Computed values

crystal	symmetry	lab value	functional	remark	result
CuMnTe2	P-4m2	-	r2SCAN+rVV10	-	average net Bader charge per Cu atom 0.24 e; average net Bader charge per Mn atom 0.92 e; average net Bader charge per Te atom -0.58 e
Na$_2$LiZnCl$_5$ (sodium lithium zinc chloride)	Cmc2$_1$, no. 36	-	r2SCAN	-	magnitude of the Zn quadrupole coupling constant 6.42 MHz; highest Zn NQR frequency 1.92 MHz
SrAg$_2$Al$_2$ intermetallic	I4/mmm, no. 139	-	r2SCAN	-	plasma energy 6.07 eV; √⟨v_F²⟩ 8.17 ×10⁵ m/s; bulk resistivity × electron mean free path 11.3 ×10⁻¹⁶ Ω m²; smallest intraband plasma frequency 4.82 eV; ω$_p$,max 6.61 eV; resistivity scaling figure of merit ρλ for the best axis 9.60 ×10⁻¹⁶ Ω m²
tetragonal copper indium diselenide (110) grown on chalcopyrite copper aluminum ditelluride (110)	-	-	r2SCAN+rVV10 with dielectric-dependent hybrid r2SCAN band edges	this method missed its lab check	CBO (CuInSe$_2$ − CuAlTe$_2$) -1.66 eV
LaY$_2$Sc$_2$ intermetallic	P4/mbm, no. 127	-	r2SCAN	-	smallest scandium–scandium separation d$_{min}$ 3.15 Å; nearest-neighbour bond length d(Y–Sc) 3.27 Å; smallest lanthanum–lanthanum separation d$_{min}$ 3.61 Å
ordered Ga$_{0.2}$Al$_{0.8}$Sb	Imm2, no. 44	-	r2SCAN	-	average static dielectric constant 12.2; average polar phonon energy 37 meV; average phonon energy 24 meV
VF$_2$ (vanadium fluoride)	P4$_2$/mnm, no. 136	density 3.96 g/cm³ (293 K)	r2SCAN+U	-	E above hull 0.0 meV/atom; ρ 3.94 g cm⁻³
mullite-type Al$_2$Bi$_2$Ga$_2$O$_9$	-	-	HSE06	-	calculated E$_g$ (direct) 4.39 eV; calculated band gap with SOC 4.13 eV; calculated smallest direct gap including spin–orbit coupling (SOC) 4.20 eV